* Pt₃Sb₂ in Ibam, orthorhombic: r2SCAN+rVV10 crystal density 14.45 g cm⁻³, decomposition energy (negative if stable) -7 meV per atom, cohesive energy per atom 5.16 eV/atom, N(E_F) 0.24 per eV per atom
* Nd2CoSb4 in P-4m2: r2SCAN+rVV10 crystal density 7.51 g cm⁻³, decomposition energy (negative if stable) 70 meV per atom, N(E_F) 0.41 per eV per atom
* BaRh₂SiS₆ in Cc, monoclinic: r2SCAN meta-GGA crystal density 4.04 g cm⁻³, decomposition energy (negative if stable) 33 meV per atom, cohesive energy per atom 4.60 eV/atom
* Ag₂HgGeO₄ in Ama2, orthorhombic: r2SCAN meta-GGA crystal density 7.490 g cm⁻³, ⟨d_NN⟩ 1.948 angstrom, a-axis lattice constant 7.123 angstrom, b-axis length 7.260 angstrom, cell parameter along the c axis 9.483 angstrom
* Ba2Pd4CuSb3 in P-4m2: r2SCAN meta-GGA crystal density 8.03 g cm⁻³
* Na₂BaO in P4/nmm, tetragonal: r2SCAN meta-GGA crystal density 2.82 g cm⁻³, decomposition energy (negative if stable) 33 meV per atom, cohesive energy per atom 3.10 eV/atom, N(E_F) 0.26 per eV per atom
* Pb7CdSn8Te16 in Cm, no spin: HSEsol crystal density 7.43 g cm⁻³
* Cd₄AsPI₂ in Pc, monoclinic: r2SCAN+rVV10 crystal density 5.19 g cm⁻³, decomposition energy (negative if stable) 14 meV per atom, cohesive energy per atom 2.20 eV/atom
* SrCoRuO₅ in P2₁/c, monoclinic: r2SCAN+U crystal density 5.42 g cm⁻³, decomposition energy (negative if stable) 60 meV per atom
* ScInCrO₆ in Fmm2, orthorhombic: r2SCAN meta-GGA crystal density 4.723 g cm⁻³, ⟨d_NN⟩ 1.877 angstrom, mean separation ⟨d⟩ between indium and its 6 closest neighbors 2.184 angstrom, mean separation ⟨d⟩ between scandium and its 6 closest neighbors 2.149 angstrom
* BaMn₃Se₄ in Cm, monoclinic: r2SCAN meta-GGA crystal density 4.73 g cm⁻³, decomposition energy (negative if stable) 38 meV per atom, cohesive energy per atom 4.01 eV/atom
* Sc₂(SO₄)₃ (scandium sulphate) in R3̄c, rhombohedral: r2SCAN meta-GGA crystal density 2.49 g cm⁻³; vs measured: Sc2(SO4)3 (rhombohedral, R-3): density = 2.56 g/cm³ (powder, X-ray)
* In2Se3 in Cm: r2SCAN+rVV10 crystal density 5.79 g cm⁻³, decomposition energy (negative if stable) 6 meV per atom, cohesive energy per atom 3.35 eV/atom; vs measured: In2Se3 (P63/mmc): density = 5.67 g/cm³; In2Se3 (phase not stated): cohesive energy = 3.05 eV per atom (heats of formation)
* amorphous Zn54Ge30Mg9Ga7 oxide: r2SCAN+rVV10 (remark: a learned potential made the glass) volumetric mass density 4.98 g cm⁻³
* SnMoN in Pnma, orthorhombic: r2SCAN+rVV10 crystal density 8.30 g cm⁻³, decomposition energy (negative if stable) 478 meV per atom, cohesive energy per atom 4.68 eV/atom, N(E_F) 0.26 per eV per atom
* YRuSn₂ in Cmcm, orthorhombic, spin polarization neglected: r2SCAN meta-GGA crystal density 8.20 g cm⁻³, cohesive energy per atom 4.79 eV/atom, N(E_F) 0.378 per eV per atom